DFT results

tetragonal Ba8Sc2Cr4Hf5V2As2O20 in No. 123 | r²SCAN | cell volume per atom: 15.6 Å³ per atom
rutile GeO2 in P42/mnm, N on O's site | r2SCAN with HSE06 band edges | 0–0 transition energy for hole capture starting from charge state -1: 2.41 eV | reorganisation energy λ for hole capture by a centre of charge -1: 1.06 eV | average phonon energy for hole capture in charge state -1: 65 meV | Huang–Rhys factor S (lower bound, hole capture, q = -1): 16.2 | crossing-point barrier for nonradiative multiphonon hole capture by the center in charge state -1: 0.43 eV | Eem (radiative h⁺ capture, initial charge -1): 1.35 eV
DyRh2Si2 in I4/mmm | r²SCAN | ⟨V_Bader⟩(Dy): 15.7 Å3 | ⟨V_Bader⟩(Rh): 18.6 Å3 | ⟨V_Bader⟩(Si): 13.9 Å3
rhombohedral FrGdSe2 in No. 166, 155Gd Mössbauer parameters | r2SCAN+rVV10 | isomer shift δ at the Gd site referred to a source embedded in SmPd3: 0.53 mm/s | nuclear quadrupole coupling constant of gadolinium: 1.68 mm/s | EFG Vzz (Gd): 3.83 ×10²¹ V/m² | (Vxx − Vyy)/Vzz at the Gd site: 0.01
tetragonal PdPtAgZn in No. 99 | r²SCAN | Pd-4d N(EF) per eV per Pd atom: 0.15 | Pt-5d N(EF) per eV per Pt atom: 0.30 | Ag-4d N(EF) per eV per Ag atom: 0.070 | Zn-3d N(EF) per eV per Zn atom: 0.009
rhombohedral K2Pd3Ag in No. 166 | r²SCAN | ⟨V_Bader⟩(K): 17.6 Å3 | ⟨V_Bader⟩(Pd): 22.6 Å3 | ⟨V_Bader⟩(Ag): 21.5 Å3
cubic lutetium gallium garnet in No. 230 | r²SCAN | Ga–O nearest-neighbor distance: 1.84 angstrom | Lu–O nearest-neighbor distance: 2.31 angstrom
monoclinic Ba3TaNb5Si4O26 in No. 8 | r²SCAN | modulus of elasticity in shear: 69 GPa | Young's modulus (Y): 166 GPa
tetragonal YPt2Al9 in No. 141 | r²SCAN | ⟨V_Bader⟩(Y): 17.2 Å3 | ⟨V_Bader⟩(Pt): 34.9 Å3 | ⟨V_Bader⟩(Al): 12.5 Å3
Sc8PSe4S3 in R-3m | r²SCAN | 3d orbital population per Sc atom (occupied states): 2.0 | DOS-weighted average of E − EF over occupied Sc 3d states: -3.36 eV | 3p orbital population per P atom (occupied states): 4.0 | DOS-weighted average of E − EF over occupied P 3p states: -3.86 eV | 4p orbital population per Se atom (occupied states): 4.8 | DOS-weighted average of E − EF over occupied Se 4p states: -4.79 eV
orthorhombic La4Ni3Ir in No. 25 | LDA | cell volume per atom: 21.4 Å³ per atom
VN(100)/antimonene monolayer | r2SCAN+rVV10 | Wad (unrelaxed): 0.551 J m-2 | interlayer distance: 3.01 angstrom | WF of the contact: 3.78 eV | ΔE_vac on adding the sheet: 0.116 eV
TiTe2 in R-3m | r2SCAN+rVV10 | magnetization M: 0.00 μ_B/atom
Cs2RbPbBr5 in Immm | r2SCAN+rVV10 | calculated electronic band gap: 3.01 eV
rhombohedral CrRuCl6 in No. 146 | r2SCAN+U+rVV10 | barrier height for layer gliding: 1.11 meV Å⁻²
TlMnFeCl5 in P-1 | r2SCAN+U+rVV10 shifted to the HSE06 gap | long-wavelength refractive index: 1.90 | ε∞: 3.60 | refractive index at 589 nm: 1.94 | long-wavelength Δn: 0.013 | birefringence at a wavelength of 589 nm: 0.015 | νd: 28
rhombohedral InGaAl3Sb5 in No. 160, -1.5% biaxial strain in the (0001) plane | PBEsol | strain energy per atom: 4.549 meV atom⁻¹ | mean in-plane stress σ∥ (positive = tensile): -1.663 GPa
triclinic Sc4Hf3O12 in No. 2 | r²SCAN | B0: 196 GPa
Cu2ZnGeO4 in P2/c, (12-1) surface | r²SCAN | specific surface energy: 0.81 J m-2
monoclinic KSmP4O12 in No. 15, (110) face, O termination above Sm, from the bulk band edges | HSE06 (remark: 4f levels left out) | surface electron affinity (EA): 0.96 eV
orthorhombic Bi3AlS6 in No. 36 | r2SCAN and r2SCAN+rVV10 | static dielectric constant: 61.2
tetragonal ScAu2Zn in No. 123 | r²SCAN | unscreened intraband plasma energy: 6.12 eV | smallest eigenvalue of the unscreened plasma frequency tensor: 5.48 eV | lowest-energy plasmon: 11.87 eV | plasmonic quality factor −ε1/ε2 at 633 nm: 0.48 | solar absorptivity of the opaque material: 34 % | T_lum (film thickness 10 nm): 31 %
In5AlP3Sb3 in P3m1 | r²SCAN | crystallographic density Dx: 4.994 g/cm^3 | ⟨dNN⟩: 2.584 angstrom | lattice constant a: 4.359 angstrom | c lattice constant: 21.40 angstrom | mean bond length between the Al site and its 4 nearest neighbours: 2.594 angstrom
monoclinic KSb2 in No. 12 | r2SCAN and r2SCAN+rVV10 | highest LO frequency of the IR-active modes: 172 1/cm
monoclinic NiV2O6·4H2O in No. 15 | r2SCAN+U | energy above the hull (EAH): 15 meV atom⁻¹ | crystallographic density Dx: 2.67 g/cm^3
orthorhombic Cs2KScBi2 in No. 72 | r2SCAN+rVV10 | EFG Vzz (Cs): 5.16 ×10²¹ V/m² | (Vxx − Vyy)/Vzz at the Cs site: 0.90 | magnitude of the Cs quadrupole coupling constant: 0.428 MHz | highest Cs NQR frequency: 0.084 MHz | EFG Vzz (K): -2.81 ×10²¹ V/m² | (Vxx − Vyy)/Vzz at the K site: 0.31
Zn5CdB2P2O14 in P1 | r²SCAN | crystallographic density Dx: 4.592 g/cm^3 | ⟨dNN⟩: 1.608 angstrom | lattice constant a: 4.950 angstrom | unit-cell parameter b: 8.014 angstrom | c lattice constant: 8.170 angstrom | average distance between Zn and its 4 nearest neighbours: 2.024 angstrom
tetragonal chromium(II,III) oxide in No. 141 | HSE06 | average altermagnetic spin splitting (HSE06): 0.032 eV
orthorhombic Y3Ga5 in No. 62 | r2SCAN+rVV10 | B0: 80 GPa
monoclinic Na14Al4O13 in No. 14 | r2SCAN+SOC | magnitude of the valence-band spin splitting: 0.00 meV | linear-in-k valence-band spin-splitting parameter: 0.00 eV Å | conduction band spin-splitting energy: 0.00 meV | spin-splitting parameter α of the conduction band: 0.00 eV Å
monoclinic RbK2InI4 in No. 10 | r2SCAN+rVV10 | CBM effective mass: 0.60 m0
hexagonal lanthanum fluorocarbonate in No. 189 | r²SCAN | largest linear electro-optic coefficient: 2.60 pm/V | maximum electro-optic figure of merit n³r: 13.3 pm/V | max. EO figure of merit n³r/εr (εr parallel to the field): 1.05 pm/V